First-principles data

Calculations on K2CeTeO6 (Fm-3m) with r2SCAN yield an energy above the hull (EAH) of 0.0 meV/atom, an E_coh per atom of 4.75 eV atom⁻¹, a D_calc of 5.08 g/cm3 and a heat of formation with spin-orbit effects included of -2.242 eV atom⁻¹.

With r2SCAN, we obtain for Ca₂Hf₇O₁₆ (R3̄) an energy above the hull (EAH) of 3 meV/atom, an E_coh per atom of 7.51 eV atom⁻¹, a D_calc of 8.64 g/cm3 and a heat of formation with spin-orbit effects included of -3.735 eV atom⁻¹. In the lab, it shows a density of 8.346 g/cm³ (powder).